{"compound": "LaCr₃Ti₄O₁₂", "space_group": "Im3̄", "method": "HSE06", "calculated E_g (one spin channel) [eV]": 4.47}
{"compound": "Ba₂MnIr₃O₁₂", "space_group": "R3̄m", "method": "HSE06", "calculated E_g (one spin channel) [eV]": 0.51}